DFT-r2SCAN predicts that ZrNbRh6 (P63/mmc) has a volume of the conventional unit cell (16 atoms) of 236.8 Å³.
DFT-PBEsol predicts that tetragonal ScBi2S4I (P4/mmm, tetragonal) has a volume of the unit cell (8 atoms) of 260.3 Å³.
DFT-r2SCAN gives rhombohedral ErFeZn2 (R3m, rhombohedral) a unit cell volume (hexagonal axes, Z = 9) of 595.8 Å³.
AM05 predicts that monoclinic Sr3Mg2CoO6 (C2, monoclinic) has a conventional cell volume (24 atoms) of 367.0 Å³.
DFT-r2SCAN gives Zr6NiAs2 (P-62m) a cell volume of 175.5 Å³ and a number of atoms in the cell of 9.
DFT-PBEsol gives tetragonal Zr2PdSb3 (P-4m2, tetragonal) a volume of the unit cell (Z = 1) of 130.7 Å³.
PET-OMat-S (machine-learned potential) gives rhombohedral CdZnSeTe (R3m, rhombohedral) a cell volume (hexagonal axes) of 358.0 Å³ and a number of formula units Z of 3.
PBE+D3 predicts that monoclinic MgCdZnO3 (Cm, monoclinic) has a unit-cell volume (12 atoms) of 162.3 Å³.